Crystal; Space group; Method; Result
HHfO4Sc; No. 14; r²SCAN; "unit cell volume 280.0 Å³; number of formula units Z 4"
CaS5Sn2; No. 2; HSE06; "cell volume 392.6 Å³; number of atoms in the cell 16"
Ti4PdAg; Cmmm; GGA-PBEsol; "volume of the conventional unit cell 193.2 Å³; number of atoms in the cell 12; volume per atom 16.10 Å³"
Hf2Se4Te6Zr3; No. 8; r²SCAN+D3(BJ); "volume of the conventional unit cell 868.3 Å³; number of formula units Z 2"
Zr2TaRh; P4/mmm; GGA-PBEsol; "volume of the conventional unit cell (Z = 1) 73.55 Å³; volume per atom 18.39 Å³"
AgAl5Li2; No. 123; r²SCAN; "volume of the conventional unit cell 128.6 Å³; number of formula units Z 1"
GaO2Sn; No. 166; r²SCAN; "cell volume V (hexagonal axes, 12 atoms) 159.8 Å³; volume per atom 13.32 Å³"
bcc tantalum; -; revPBE; "cell volume 37.00 Å³; number of atoms in the cell 2"